AlAgLa (No. 44) was studied in r2SCAN, where its unscreened Drude plasma energy equals 2.66 eV, its smallest eigenvalue of the unscreened plasma frequency tensor equals 2.49 eV, its lowest plasmon excitation energy equals 11.80 eV, its plasmonic figure of merit −ε′/ε″ at 633 nm equals 0.19, its solar absorptance of an opaque sample equals 42 % and its luminous transmittance of a 10 nm thick film equals 25 %.
CaCu9Sn2 (P4/mbm) was studied in r2SCAN, where its unscreened Drude plasma energy equals 3.65 eV, its smallest eigenvalue of the unscreened plasma frequency tensor equals 3.24 eV, its lowest plasmon excitation energy equals 12.91 eV, its plasmonic figure of merit −ε′/ε″ at 633 nm equals 0.30, its solar absorptance of an opaque sample equals 32 % and its luminous transmittance of a 10 nm thick film equals 20 %.
Within r2SCAN, ZnMg2 (No. 180) is found to have an unscreened Drude plasma energy of 5.36 eV, a smallest eigenvalue of the unscreened plasma frequency tensor of 4.82 eV, a lowest plasmon excitation energy of 11.56 eV, a plasmonic figure of merit −ε′/ε″ at 633 nm of 1.9, a solar absorptance of an opaque sample of 14 % and a luminous transmittance of a 10 nm thick film of 20 %.
Al3Rh4Ti (No. 123) was studied in r2SCAN, where its unscreened Drude plasma energy equals 3.99 eV, its lowest plasmon excitation energy equals 19.44 eV, its solar absorptance of an opaque sample equals 53 %, its luminous transmittance of a 10 nm thick film equals 28 %, its hyperbolic bandwidth equals 0.00 eV and its average imaginary part of the interband relative permittivity (800–2500 nm) equals 17.
Sn2AgCaS4 (No. 10) was studied in r2SCAN, where its unscreened Drude plasma energy equals 2.73 eV, its smallest eigenvalue of the unscreened plasma frequency tensor equals 2.43 eV, its lowest plasmon excitation energy equals 1.17 eV, its width of the transparent region above the plasmon frequency equals 0.00 eV, its solar absorptance of an opaque sample equals 68 % and its luminous transmittance of a 10 nm thick film equals 52 %.
Within r2SCAN, AlAu6Ba (No. 123) is found to have an unscreened Drude plasma energy of 5.27 eV, a plasmonic figure of merit −ε′/ε″ at 633 nm of 1.1, a solar absorptance of an opaque sample of 30 %, a luminous transmittance of a 10 nm thick film of 41 %, a hyperbolic bandwidth of 0.00 eV and an average imaginary part of the interband relative permittivity (800–2500 nm) of 43.
Ir3Y2Si (No. 166) was studied in r2SCAN, where its unscreened Drude plasma energy equals 4.39 eV, its smallest eigenvalue of the unscreened plasma frequency tensor equals 3.78 eV, its lowest plasmon excitation energy equals 17.90 eV, its solar absorptance of an opaque sample equals 40 %, its luminous transmittance of a 10 nm thick film equals 20 % and its hyperbolic bandwidth equals 0.00 eV.
Within r2SCAN, In6Sc5Ca (No. 71) is found to have an unscreened Drude plasma energy of 3.09 eV, a smallest eigenvalue of the unscreened plasma frequency tensor of 2.98 eV, a lowest plasmon excitation energy of 12.41 eV, a solar absorptance of an opaque sample of 43 %, a luminous transmittance of a 10 nm thick film of 22 % and a hyperbolic bandwidth of 0.00 eV.
Ag2AlTeSe4 (P1) was studied in r²SCAN+rVV10, where its unscreened Drude plasma energy equals 1.77 eV, its smallest eigenvalue of the unscreened plasma frequency tensor equals 1.09 eV, its lowest plasmon excitation energy equals 16.15 eV, its interband threshold energy Eib equals 0.34 eV, its solar absorptance of an opaque sample equals 67 % and its luminous transmittance of a 10 nm thick film equals 39 %.
Ti3W (Fm-3m) was studied in r2SCAN, where its unscreened Drude plasma energy equals 6.12 eV, its lowest plasmon excitation energy equals 10.06 eV, its solar absorptance of an opaque sample equals 41 %, its luminous transmittance of a 10 nm thick film equals 29 % and its average imaginary part of the interband relative permittivity (800–2500 nm) equals 24.
Ag3TeS4 (No. 121) was studied in r²SCAN+rVV10, where its unscreened Drude plasma energy equals 1.86 eV, its smallest eigenvalue of the unscreened plasma frequency tensor equals 1.26 eV, its lowest plasmon excitation energy equals 14.73 eV, its solar absorptance of an opaque sample equals 69 %, its luminous transmittance of a 10 nm thick film equals 43 % and its hyperbolic bandwidth equals 0.00 eV.
Sn3PdLa (No. 65) was studied in r2SCAN, where its unscreened Drude plasma energy equals 3.75 eV, its smallest eigenvalue of the unscreened plasma frequency tensor equals 2.08 eV, its lowest plasmon excitation energy equals 12.65 eV, its solar absorptance of an opaque sample equals 43 %, its luminous transmittance of a 10 nm thick film equals 24 % and its hyperbolic bandwidth equals 0.00 eV.
RhTe2 (rhodium ditelluride) (No. 12) was studied in r2SCAN, where its unscreened Drude plasma energy equals 2.33 eV, its smallest eigenvalue of the unscreened plasma frequency tensor equals 1.11 eV, its lowest plasmon excitation energy equals 18.64 eV, its solar absorptance of an opaque sample equals 48 %, its luminous transmittance of a 10 nm thick film equals 17 % and its hyperbolic bandwidth equals 0.05 eV.
InIrBa2N (No. 123) was studied in r²SCAN+rVV10, where its unscreened Drude plasma energy equals 3.59 eV, its smallest eigenvalue of the unscreened plasma frequency tensor equals 2.90 eV, its lowest plasmon excitation energy equals 10.36 eV, its plasmonic figure of merit −ε′/ε″ at 633 nm equals 1.1, its solar absorptance of an opaque sample equals 39 % and its luminous transmittance of a 10 nm thick film equals 51 %.
Ir2MnHf3 (No. 65) was studied in r2SCAN, where its unscreened Drude plasma energy equals 4.69 eV, its smallest eigenvalue of the unscreened plasma frequency tensor equals 3.32 eV, its lowest plasmon excitation energy equals 16.33 eV, its solar absorptance of an opaque sample equals 46 %, its luminous transmittance of a 10 nm thick film equals 19 % and its hyperbolic bandwidth equals 0.00 eV.
AlIr3Zr2 (No. 194) was studied in r2SCAN, where its unscreened Drude plasma energy equals 3.63 eV, its smallest eigenvalue of the unscreened plasma frequency tensor equals 3.38 eV, its lowest plasmon excitation energy equals 18.37 eV, its plasmonic figure of merit −ε′/ε″ at 633 nm equals 0.07, its solar absorptance of an opaque sample equals 40 % and its luminous transmittance of a 10 nm thick film equals 20 %.
Within r2SCAN, Cr5W (No. 65) is found to have an unscreened Drude plasma energy of 3.27 eV, a smallest eigenvalue of the unscreened plasma frequency tensor of 2.83 eV, a lowest plasmon excitation energy of 17.14 eV, a solar absorptance of an opaque sample of 45 %, a luminous transmittance of a 10 nm thick film of 11 % and a hyperbolic bandwidth of 0.00 eV.
CuLaGe (No. 194) was studied in r2SCAN, where its unscreened Drude plasma energy equals 1.90 eV, its smallest eigenvalue of the unscreened plasma frequency tensor equals 1.01 eV, its lowest plasmon excitation energy equals 13.59 eV, its solar absorptance of an opaque sample equals 51 %, its luminous transmittance of a 10 nm thick film equals 35 % and its hyperbolic bandwidth equals 0.00 eV.
In6Pd6Ba (No. 71) was studied in r2SCAN, where its unscreened Drude plasma energy equals 3.85 eV, its smallest eigenvalue of the unscreened plasma frequency tensor equals 2.76 eV, its lowest plasmon excitation energy equals 11.67 eV, its plasmonic figure of merit −ε′/ε″ at 633 nm equals 0.27, its solar absorptance of an opaque sample equals 34 % and its luminous transmittance of a 10 nm thick film equals 27 %.
Within r2SCAN, Ga4CuPt (No. 123) is found to have an unscreened Drude plasma energy of 7.73 eV, a smallest eigenvalue of the unscreened plasma frequency tensor of 7.52 eV, a lowest plasmon excitation energy of 14.99 eV, a plasmonic figure of merit −ε′/ε″ at 633 nm of 1.0, a solar absorptance of an opaque sample of 25 % and a luminous transmittance of a 10 nm thick film of 29 %.
Within r2SCAN, Sc2AgS4 (No. 227) is found to have an unscreened Drude plasma energy of 2.56 eV, a lowest plasmon excitation energy of 1.47 eV, a width of the transparent region above the plasmon frequency of 0.00 eV, a solar absorptance of an opaque sample of 69 %, a luminous transmittance of a 10 nm thick film of 84 % and an average imaginary part of the interband relative permittivity (800–2500 nm) of 8.0.
Ga5Mn2Nb (No. 139) was studied in r2SCAN, where its unscreened Drude plasma energy equals 3.52 eV, its smallest eigenvalue of the unscreened plasma frequency tensor equals 3.10 eV, its lowest plasmon excitation energy equals 15.69 eV, its solar absorptance of an opaque sample equals 45 %, its luminous transmittance of a 10 nm thick film equals 19 % and its hyperbolic bandwidth equals 0.00 eV.
Within r2SCAN, Y4GeSe3 (No. 65) is found to have an unscreened Drude plasma energy of 4.41 eV, a smallest eigenvalue of the unscreened plasma frequency tensor of 4.29 eV, a lowest plasmon excitation energy of 16.63 eV, a solar absorptance of an opaque sample of 56 %, a luminous transmittance of a 10 nm thick film of 55 % and a hyperbolic bandwidth of 0.00 eV.
In2Pd3As (No. 63) was studied in r2SCAN, where its unscreened Drude plasma energy equals 4.46 eV, its smallest eigenvalue of the unscreened plasma frequency tensor equals 4.25 eV, its lowest plasmon excitation energy equals 10.88 eV, its plasmonic figure of merit −ε′/ε″ at 633 nm equals 0.50, its solar absorptance of an opaque sample equals 36 % and its luminous transmittance of a 10 nm thick film equals 31 %.